rhombohedral ScSmAs₂ (R3̄m) was studied in r2SCAN, where its cell volume (hexagonal axes, Z = 3) equals 285.4 Å³ and its volume per atom equals 23.78 Å³. trigonal In₄NSb₃ (P3m1) was studied in HSE06, where its conventional cell volume equals 238.7 Å³ and its number of atoms in the cell equals 8. Within LDA, tetragonal Pb₂SSe (P4̄m2) is found to have a unit-cell volume of 140.5 Å³ and a number of formula units Z of 1. monoclinic PtTaS₂Se₂ (Cm) was studied in r2SCAN+D3(BJ), where its unit cell volume equals 248.6 Å³ and its number of atoms in the cell equals 12.